Computed values

InNaOSe (Pmc2_1) was studied in r²SCAN, where its energy above hull equals 74 meV/atom, its cohesive energy equals 3.58 eV/atom and its density equals 4.19 g/cm³.

K(H2SO4)(HSO4) (P21/c) was studied in r²SCAN, where its energy above hull equals 0.0 meV/atom, its cohesive energy equals 4.05 eV/atom and its density equals 2.22 g/cm³.

Ca2Na4P4Sn (Cc) was studied in r²SCAN+rVV10, where its energy above hull equals 0.0 meV/atom, its cohesive energy equals 3.19 eV/atom, its density equals 2.58 g/cm³ and its formation energy with spin-orbit coupling equals -0.767 eV/atom.

Within r²SCAN, Ba5Sr3 (Cmmm) is found to have an energy above hull of 0.0 meV/atom, a cohesive energy of 1.97 eV/atom and a density of 3.11 g/cm³.

Within r²SCAN+rVV10, Br2I3Na2Tl3 (I4/mmm) is found to have an energy above hull of 104 meV/atom, a cohesive energy of 2.72 eV/atom, a density of 5.07 g/cm³ and a formation energy with spin-orbit coupling of -0.997 eV/atom.

Within r²SCAN, Co2RhS4 (Imma) is found to have an energy above hull of 6 meV/atom, a cohesive energy of 4.39 eV/atom and a density of 5.16 g/cm³.

Within r²SCAN+rVV10, C16H22N2 (P-1) is found to have an energy above hull of 94 meV/atom, a cohesive energy of 4.72 eV/atom and a density of 1.26 g/cm³.

PbPoSeSn (R3m) was studied in r²SCAN+rVV10, where its energy above hull equals 36 meV/atom, its cohesive energy equals 3.30 eV/atom, its density equals 8.08 g/cm³ and its formation energy with spin-orbit coupling equals -0.294 eV/atom.